First-principles data

Q: What does r²SCAN+rVV10 with HSE06 band edges give for an orthorhombic ScAlN2 (010) [wurtzite (10-10)]/tetragonal InGaAs2 (100) [zincblende (110)] junction?
A: The valence band lineup (ScAlN2 measured from InGaAs2) is -1.78 eV and the conduction band lineup (ScAlN2 measured from InGaAs2) is 1.87 eV.

Task: estimate the r²SCAN+rVV10 with HSE06 band edges result for a tetragonal AgInS2 (110)/cubic GaAs (110) junction (remark: not checked against measurements).
Answer: valence band lineup (AgInS2 measured from GaAs) -0.92 eV and conduction band lineup (AgInS2 measured from GaAs) -0.77 eV

Q: What does r²SCAN+rVV10 with HSE06 band edges give for a 4H SiC (0001)A/cubic ZrO2 (111) junction?
A: The valence band lineup (SiC measured from ZrO2) is 0.868 eV and the conduction band lineup (SiC measured from ZrO2) is -0.986 eV.

Task: estimate the r²SCAN+rVV10 with HSE06 band edges result for an orthorhombic Ta3N5 (110)/orthorhombic FeAs2 (010) junction.
Answer: valence band lineup (Ta3N5 measured from FeAs2) -1.27 eV and conduction band lineup (Ta3N5 measured from FeAs2) -0.36 eV

Q: What does r²SCAN+rVV10 with HSE06 band edges give for an orthorhombic LaBO3 (100)/orthorhombic LiB3O5 (210) junction?
A: The valence band lineup (LaBO3 measured from LiB3O5) is 1.00 eV and the conduction band lineup (LaBO3 measured from LiB3O5) is -0.682 eV.

Q: What does r²SCAN+rVV10 with HSE06 band edges give for an orthorhombic Sb2S3 (100)/cubic FeS2 (100) junction?
A: The valence band lineup (Sb2S3 measured from FeS2) is 0.467 eV and the conduction band lineup (Sb2S3 measured from FeS2) is 0.0132 eV.

Task: estimate the r²SCAN+rVV10 with HSE06 band edges result for a trigonal TiS2 (0001)/tetragonal TlSe (110) junction.
Answer: valence band lineup (TiS2 measured from TlSe) -0.445 eV and conduction band lineup (TiS2 measured from TlSe) -0.353 eV

Q: What does r²SCAN+rVV10 with HSE06 band edges give for a hexagonal Zr2N2S (0001)/orthorhombic BaCO3 (001) junction?
A: The valence band lineup (Zr2N2S measured from BaCO3) is 1.86 eV and the conduction band lineup (Zr2N2S measured from BaCO3) is -2.97 eV.

Q: What does r²SCAN+rVV10 with HSE06 band edges give for a tetragonal BaCu2O2 (100)/cubic Li2O (111) junction?
A: The valence band lineup (BaCu2O2 measured from Li2O) is 1.02 eV and the conduction band lineup (BaCu2O2 measured from Li2O) is -3.06 eV.

Task: estimate the r²SCAN+rVV10 result for a cubic CdSe (100)/cubic CuI (100) junction, fit 2 (remark: not checked against measurements).
Answer: valence band lineup (CdSe measured from CuI) -1.59 eV and conduction band lineup (CdSe measured from CuI) -2.20 eV

Task: estimate the HSE result for a GaSe (0001) (P-6m2)/hexagonal WSe2 (0001) junction (remark: this method missed its lab check).
Answer: valence band lineup (GaSe measured from WSe2) -0.40 eV and conduction band lineup (GaSe measured from WSe2) -0.01 eV

Q: What does r²SCAN+rVV10 with HSE06 band edges give for P41212 SiO2(100) on F-43m BAs(110)?
A: The valence band lineup (SiO2 measured from BAs) is -4.22 eV and the conduction band lineup (SiO2 measured from BAs) is 1.58 eV.